Task: estimate the SCAN+rVV10 result for Cs₂SnBr₄I₂ [I4/mmm] (remark: doubtful: it includes the strain energy of another functional's geometry).
Answer: formation energy -1.48 eV per atom

Q: What does DFT (r2SCAN) give for Ca₃Ir₂Ga₃ [Pnma]?
A: The bulk modulus is 74 GPa.

Q: What does hybrid DFT (HSE06) give for a vacancy of Si next to interstitial Li in diamond cubic Si [Fd-3m] (remark: another spin is within 0.1 eV)?
A: The net spin moment (charge +1) is 2 μB.

Task: estimate the DFT (r2SCAN) result for V₁₂ZnGa₃ [Pmmm].
Answer: electrons per atom (filled shells, Ga 4p) 2.7 and band centre from the Fermi level (filled shells, Ga 4p) -2.92 eV

Q: What does DFT (r2SCAN) give for the (011) facet of Ca₃Al₂Si₂ [Immm] (top layer Ca, then Ca and Si)?
A: The work function is 3.05 eV.

Q: What does DFT (r2SCAN) give for HfMn₄Ga [F-43m]?
A: The mean Bader charge (Hf) is 1.34 e, the mean Bader charge (Mn) is -0.26 e and the mean Bader charge (Ga) is -0.30 e.

Q: What does r2SCAN+rVV10 give for Ni(001) on BeAl2O4(100) (olivine structure) (remark: this method failed a lab check: a work of adhesion's change between two substrates)?
A: The work of separation is 1.95 J/m², the work of adhesion (at most twice the metal's surface energy) is 1.95 J/m² and the contact angle is 109 degrees.

Task: estimate the DFT (PBEsol) result for Pt₄AgTiCu₄ [Pmmm] ((100) plane strained biaxially by -4.5%).
Answer: lowest optical phonon at the zone centre (negative if imaginary) 48.20 cm⁻¹

Q: What does r2SCAN+rVV10 give for cubic tin(II) telluride?
A: The interband ε2 (0.5 eV) is 16, the interband ε2 (0.75 eV) is 28, the interband ε2 (1 eV) is 52, the interband ε2 (1.25 eV) is 59, the interband ε2 (1.5 eV) is 68 and the interband ε2 (2 eV) is 41.

Task: estimate the r2SCAN + SOC result for n-type conduction in magnesium telluride [R3m].
Answer: highest power factor over relaxation time (300 K) 13 ×10¹⁰ W/(m K² s), highest power factor over relaxation time (600 K) 43 ×10¹⁰ W/(m K² s) and highest power factor over relaxation time (900 K) 79 ×10¹⁰ W/(m K² s)

Task: estimate the r2SCAN+rVV10 result for Tl₂TcI₂Br₄ [C2/m].
Answer: net magnetic moment 0.00 μB per atom

Q: What does DFT (r2SCAN) give for Ga7Al3 [C2/m]?
A: The shear modulus is 8.5 GPa, the Young's modulus is 24.3 GPa, the Poisson ratio is 0.44, the density is 5.54 g/cm³, the hydrostatic bulk modulus is 64.7 GPa and the universal anisotropy index is 3.8.